First-principles data

Calculations on AuPbTl2Br6 [P-1] with r2SCAN+rVV10 yield an electron density of states mass of 3.6 m_e, an effective density of conduction states at 300 K of 1.7e+20 per cm³, a distance to the next conduction band of its spin of 2.10 eV, a hole mass of 0.35 m_e, a hole density of states mass of 1.3 m_e and an effective density of valence states at 300 K of 3.5e+19 per cm³. Calculations on BaFeAs2O8 [C2] with r2SCAN+U (remark: has imaginary modes) yield a most imaginary phonon frequency of -37 cm-1, a highest phonon frequency of 900 cm-1 and a highest longitudinal phonon frequency at gamma of 892 cm-1. With r2SCAN, we obtain for CsKMgF4 [I4mm] a quadrupole coupling size (K) of 2.09 MHz, a highest NQR line (K) of 1.05 MHz, a field gradient Vzz (Mg) of -1.08 ×10²¹ V/m², a field gradient's asymmetry (Mg) of 0.00, a quadrupole coupling size (Mg) of 5.19 MHz and a highest NQR line (Mg) of 1.56 MHz. Calculations on WSnO4 [Pbcn] with r2SCAN+rVV10 yield a density of 6.87 g/cm³, an energy above competing phases of 101 meV/atom and a cohesive energy of 5.85 eV/atom. With r2SCAN, we obtain for IrRuMnNb [F-43m] ((111) in-plane biaxial strain of -0.5%) a lowest optical phonon at the zone centre (negative if imaginary) of 180.0 cm⁻¹. With r2SCAN with HSE06 band edges, we obtain for aluminum replacing silicon (Al_{Si}) in stannite-type ZnCu2SiS4 (Δμ at the growth limit of lowest defect ΔHf) a formation energy with Fermi level in mid gap of -0.08 eV. Calculations on bcc Nd [Im-3m] with r2SCAN yield a reflectance (450 nm) of 56 %, a reflectance (550 nm) of 55 %, a reflectance (633 nm) of 58 % and a reflectance (650 nm) of 58 %. Calculations on Al3NiPt2 [P-4m2] with r2SCAN yield a density of states within about 0.2 eV of the Fermi level of 0.474 states/eV per atom. With r2SCAN shifted to the HSE06 gap, we obtain for PtCuSr3O6 [C2/c] a refractive index at 589 nm (along b) of 2.04, a refractive index at 589 nm (at 36° from c) of 2.05 and a refractive index at 589 nm (at 37° from a) of 2.20. With r2SCAN, we obtain for thallium replacing indium (Tl_{In}) (next to 8 In, 2 La and 2 Y) in In6YLa [P4/mmm] (1 of 24 replaced) a density of states within about 0.4 eV of the Fermi level of 0.435 states/eV per atom. With PBEsol+DMFT, we obtain for FeCu2SiSe4 [Fmm2] a largest lasting moment of a d shell in the paramagnet of 3.771 μB and a largest instantaneous moment of a d shell of 3.816 μB. With r2SCAN+rVV10, we obtain for ZnInPSe [R3m] a density of 4.99 g/cm³, an energy above competing phases of 20 meV/atom and a cohesive energy of 3.22 eV/atom. With r2SCAN, we obtain for GaPtPdSc [F-43m] a mean Bader basin volume (Sc) of 9.6 Å³, a mean Bader basin volume (Pd) of 18.4 Å³, a mean Bader basin volume (Pt) of 22.4 Å³ and a mean Bader basin volume (Ga) of 13.4 Å³. Calculations on AgPtHf [I4mm] with HSE06 yield a lowest optical phonon at the zone centre (negative if imaginary) of 115.5 cm⁻¹. Calculations on Mn4N [Pm-3m] (-0.8% uniaxial strain parallel to [111]) with PBEsol+DMFT yield a largest lasting moment of a d shell in the paramagnet of 2.983 μB and a largest instantaneous moment of a d shell of 3.346 μB. Calculations on CdOsBr6 [R-3] with mBEEF yield a reflectance at 589 nm of 17.22 %, a refractive index at 589 nm of 2.319, an extinction coefficient at 589 nm of 0.436, a refractive index at 193 nm of 1.437 and an extinction coefficient at 193 nm of 0.916. With r2SCAN, we obtain for Zr5Zn4Ga [P4/mmm] a unscreened plasma energy of free electrons of 2.89 eV, a least unscreened plasma energy over polarisations of 2.18 eV, a lowest plasmon of 15.27 eV, a sunlight absorbed by an opaque piece of 45 %, a daylight through a 10 nm film of 17 % and a width of hyperbolic range of 0.00 eV. Calculations on Li2Nb2SeS3 [P3m1] (at 600 K) with r2SCAN yield a median speed (heat carriers along the worst direction) of 2.5 km/s and a median lifetime (heat carriers along the worst direction) of 7.2 ps. Calculations on GdKFr2Cl6 [Fm-3m] with r2SCAN+rVV10 yield an other spins edge below the valence band top of 0.00 eV and an other spins edge above the conduction band bottom of 0.97 eV. Calculations on AlGa3P3N [Pmm2] with r2SCAN yield a volume of 17.5 Å³ per atom. With r2SCAN, we obtain for AgPd9Zr2 [P4/mmm] a unscreened plasma energy of free electrons of 3.85 eV, a least unscreened plasma energy over polarisations of 1.97 eV, a lowest plasmon of 8.88 eV, a sunlight absorbed by an opaque piece of 43 %, a daylight through a 10 nm film of 9 % and a width of hyperbolic range of 0.09 eV. Calculations on CsLiSeO4 [F-43m] with PBEsol yield a shear modulus (Hill average) of 13.96 GPa, a Young's modulus (Hill average) of 37.04 GPa, an elastic constant C11 of 45.99 GPa, an elastic constant C12 of 30.44 GPa and an elastic constant C44 of 20.66 GPa. With HSE06, we obtain for Ba2Cs2STe2 [C2/m] a volume of 46.0 Å³ per atom. Calculations on In4PdSr [Cmcm] with r2SCAN yield a vibrational free energy (50 K) of 17 meV/atom, a vibrational free energy (100 K) of 9 meV/atom, a vibrational free energy (200 K) of -21 meV/atom, a vibrational free energy (298 K) of -63 meV/atom, a vibrational free energy (600 K) of -236 meV/atom and a vibrational free energy (1000 K) of -526 meV/atom. Calculations on HgCd5Se4Te2 [P3m1] (+3% uniaxial strain parallel to [11-20]) with M06-2X yield a calculated smallest direct gap of 2.890 eV. Calculations on Sr2TaO4 [I4/mmm] with r2SCAN yield a formation energy of -3.06 eV per atom. With r2SCAN+rVV10, we obtain for Ag2PoAt [P-1] a calculated band gap with spin-orbit coupling of 0.00 eV. With r2SCAN+rVV10, we obtain for Sc2STe2 [R-3m] a formation energy of -1.63 eV per atom. With r2SCAN, we obtain for CaAs2O6 [C2/c] a volume of 15.1 Å³ per atom. Calculations on GaPtYLa [Amm2] with r2SCAN yield an absorption of a small sphere in water (400 to 700 nm) of 23 μm²/μm³ and an absorption of a small sphere in water (700 to 1350 nm) of 6.0 μm²/μm³. Calculations on Ir2TaTiSr [I-4m2] with r2SCAN yield a resistivity times mean free path along worst axis of 21.6 ×10⁻¹⁶ Ω m². With r2SCAN+rVV10, we obtain for cubic LaSn3(100) grown on cubic CaO(100) a shortest distance across of 2.58 Å and an interface dipole of 1.58 eV.